Calculations on ThZr3N4I4 (space group I4mm) with rev-vdW-DF2 (remark: doubtful: the cell and its end members may not have kept one structure) yield an energy of mixing from ThNI and ZrNI in the P4/nmm structure of 17.39 meV/atom.